crystal & space group & system & functional & remark & result \\
\hline
Nb4Mo3Ni2 & P-3m1 & -1.5% uniaxial strain along [1-100] & HISS & - & electronic DOS in a window of about ±0.2 eV centered on the Fermi energy 0.579 states/eV per atom; energy difference ΔE with respect to the unstrained lattice 2.419 meV atom⁻¹; uniaxial stress σ (positive in tension) -3.307 GPa \\
LaAu₂Sn₂ & P4/nmm & - & r2SCAN meta-GGA & - & unscreened free-electron (Drude) plasma energy 4.42 eV; minimum Drude plasma frequency over polarization directions 3.43 eV; lowest plasmon frequency 11.76 eV; localised surface plasmon Q factor (−ε1/ε2) for 633 nm light 0.09; percentage of solar radiation absorbed by an opaque slab 41 %; T_vis of a 10 nm film 22 % \\
La2Au2SbP & P3m1 & - & DFT (PBEsol) & - & lowest Γ-point phonon frequency excluding acoustic modes (imaginary reported as negative) 64.60 cm^-1 \\
Mg₂HgI₄ & R3̄m & - & rVV10 & - & lowest Γ-point phonon frequency excluding acoustic modes (imaginary reported as negative) 17.64 cm^-1 \\
Sr₈CaCu₄Re₃O₂₄ & Pm3̄m & - & r2SCAN meta-GGA & - & energy above the convex hull 63 meV atom⁻¹; cohesive energy per atom 5.33 eV atom⁻¹; density 6.33 g/cc; heat of formation with spin-orbit effects included -2.252 eV atom⁻¹ \\
In₂O₃ glass & - & carbon interstitial, average over sites & r2SCAN meta-GGA & the same calculation in HSE06 failed its lab check; a learned potential made the glass; only 2 of 5 sites gave a value & transition level ε(4+/2+) measured from the VBM 1.18 eV \\
Ag₂ScGaSe₄ & I4̄ & - & r2SCAN+rVV10 & - & average volume per atom 25.8 Å³ per atom \\
Na₂CdBr₄ & Cmmm & -2.25% axial strain in the [001] direction & HSE06+BSE & - & median energy of optical transitions 7.335 eV \\